First-principles data

| Compound | Symmetry | Functional | Remark | Result |
|---|---|---|---|---|
| orthorhombic Nb2ZrCaB8 | Immm | BEEF-vdW | - | cell volume 240.0 Å³; number of atoms in the cell 24; volume per atom 10.00 Å³ |
| zinc blende BP | F-43m | MACE-MPA-0+D3(BJ) (machine-learned potential) | - | cell volume (8 atoms) 90.13 Å³ |
| monoclinic Pt2MoS4Te2 | C2/m | PBEsol | doubtful: it relaxed to a cell whose proportions differ from the given one's by over 8% | cell volume (18 atoms) 381.6 Å³; volume per atom 21.20 Å³ |
| orthorhombic IrGe | Pnma | HSEsol | - | cell volume 120.6 Å³; number of formula units Z 4 |
| Ta2Ti3 | C2/m | MACE-MPA-0 (machine-learned potential) | doubtful: it relaxed to a cell whose proportions differ from the given one's by over 8% | cell volume 175.7 Å³; number of atoms in the cell 10 |
| orthorhombic Sn3Ge3N8 | Imm2 | r²SCAN+D3(BJ)-ATM | - | cell volume 322.0 Å³; number of formula units Z 2 |
| monoclinic Bi3AgO6 | P2/m | PBEsol | - | cell volume 150.5 Å³; number of atoms in the cell 10; volume per atom 15.05 Å³ |
| monoclinic Au9CuAg2 | C2/m | r²SCAN | - | cell volume (Z = 2) 408.9 Å³ |